Calculated properties

crystal & symmetry & method & remark & result \\
\hline
CuSr$_2$Si & P2$_1$/m & r2SCAN meta-GGA & the magnetic order is undecided & net moment 0.10 μB per atom \\
Zr3Tc2Tl & P-3m1 & r2SCAN meta-GGA & - & density 9.70 g/cm³; energy above competing phases 77 meV/atom; cohesive energy 5.57 eV/atom; states at Fermi level 0.45 per eV per atom \\
AuMgCaSi$_2$ & I$\bar{4}$m2 & r2SCAN meta-GGA & - & density 5.473 g/cm³; mean distance to the nearest neighbour 2.610 Å; lattice constant a 4.207 Å; lattice constant c 10.89 Å; mean distance from the Ca site to its 16 nearest neighbours 3.315 Å \\
SrBaSi & Pnma & r2SCAN meta-GGA & - & bulk over shear modulus 1.73; longitudinal sound speed 3.65 km/s; transverse sound speed 2.08 km/s; mean sound speed 2.31 km/s; Debye temperature 208 K; minimum lattice thermal conductivity 0.40 W/(m K) \\